Simulation summary

Ca4TlPbN2 (space group Amm2) was studied in r²SCAN, where its 400–700 nm absorption cross section per volume of a sphere in water in the small-particle limit equals 24 μm²/μm³ and its 700–1350 nm absorption cross section per volume of a sphere in water in the small-particle limit equals 3.6 μm²/μm³.

Within r²SCAN+rVV10, Sr2PdAs3 (space group Fmmm) is found to have a 400–700 nm absorption cross section per volume of a sphere in water in the small-particle limit of 12 μm²/μm³ and a 700–1350 nm absorption cross section per volume of a sphere in water in the small-particle limit of 6.2 μm²/μm³.

monoclinic La3Au4In2 (space group #12) was studied in r²SCAN, where its 400–700 nm absorption cross section per volume of a sphere in water in the small-particle limit equals 24 μm²/μm³ and its 700–1350 nm absorption cross section per volume of a sphere in water in the small-particle limit equals 5.7 μm²/μm³.

Within r²SCAN, orthorhombic Sc2FeB6 (space group #55) is found to have a 400–700 nm absorption cross section per volume of a sphere in water in the small-particle limit of 12 μm²/μm³ and a 700–1350 nm absorption cross section per volume of a sphere in water in the small-particle limit of 3.9 μm²/μm³.

tetragonal ScZr9Al2 (space group #123) was studied in r²SCAN, where its 400–700 nm absorption cross section per volume of a sphere in water in the small-particle limit equals 15 μm²/μm³ and its 700–1350 nm absorption cross section per volume of a sphere in water in the small-particle limit equals 4.0 μm²/μm³.

monoclinic Ce2Mo2C3 (space group #12) was studied in r²SCAN, where its 400–700 nm absorption cross section per volume of a sphere in water in the small-particle limit equals 15 μm²/μm³ and its 700–1350 nm absorption cross section per volume of a sphere in water in the small-particle limit equals 5.2 μm²/μm³.

Within r²SCAN, cubic ZrPdCuAl (space group #216) is found to have a 400–700 nm absorption cross section per volume of a sphere in water in the small-particle limit of 16 μm²/μm³ and a 700–1350 nm absorption cross section per volume of a sphere in water in the small-particle limit of 5.5 μm²/μm³.

orthorhombic Pd5Cu3 (space group #65) was studied in r²SCAN, where its 400–700 nm absorption cross section per volume of a sphere in water in the small-particle limit equals 19 μm²/μm³ and its 700–1350 nm absorption cross section per volume of a sphere in water in the small-particle limit equals 4.0 μm²/μm³.

Within r²SCAN, tetragonal TiNb2Sn (space group #123) is found to have a 400–700 nm absorption cross section per volume of a sphere in water in the small-particle limit of 12 μm²/μm³ and a 700–1350 nm absorption cross section per volume of a sphere in water in the small-particle limit of 4.0 μm²/μm³.

Within r²SCAN, tetragonal MnPt2Zn (space group #139) is found to have a 400–700 nm absorption cross section per volume of a sphere in water in the small-particle limit of 11 μm²/μm³ and a 700–1350 nm absorption cross section per volume of a sphere in water in the small-particle limit of 3.3 μm²/μm³.

Within r²SCAN, NbPt12In3 (space group P4/mmm) is found to have a 400–700 nm absorption cross section per volume of a sphere in water in the small-particle limit of 10 μm²/μm³ and a 700–1350 nm absorption cross section per volume of a sphere in water in the small-particle limit of 2.7 μm²/μm³.

Within r²SCAN, orthorhombic dinickel phosphide (Ni2P) (space group #62) is found to have a 400–700 nm absorption cross section per volume of a sphere in water in the small-particle limit of 17 μm²/μm³ and a 700–1350 nm absorption cross section per volume of a sphere in water in the small-particle limit of 6.2 μm²/μm³.